Simulation summary

In experiments on Sc2Se3 (Fddd), the band gap is 2.13 eV. At the HSE06 level, Sc$_2$Se$_3$ (Pnma) shows a computed minimum direct band gap of 0.760 eV.
At the MACE-MPA-0 (machine-learned potential) level, Sr2CuZnN (P4/mmm) shows a lowest zone-center optical phonon frequency (negative if imaginary) of 39.95 cm-1.
According to r2SCAN, EuNi$_2$P$_2$ (I4/mmm) has a mean interband ε″ (800–2500 nm) of 30.
At the PBEsol level, a neutral scandium monovacancy (V$_{Sc}$) in ScMnAlS$_4$ (Imma) (28 atoms/cell) shows a DOS within ~0.4 eV of E$_F$ of 0.306 states/eV per atom, a total spin moment per cell of 0.008 μB and a highest spin magnetic moment among all atomic sites of 3.660 μB.
At the r2SCAN level, Ba$_2$Au$_3$Zn (P6/mmm) shows a mean atomic volume of 28.1 Å³ per atom.
According to r2SCAN+D4, BiGeTe3 (R-3) has a modulus of rigidity (G) of 13 GPa and an E of 32 GPa.
According to r2SCAN+rVV10, C16H20Gd2O20S2 (P-1) has a valence-band hole effective mass at an angle of 5° to a of 2.8 mₑ and a hole eff. mass (3° from c) of 6.7 mₑ.
At the r2SCAN level, Ca$_{16}$NiSi$_7$O$_{32}$ (P1) shows a bulk modulus of 107 GPa.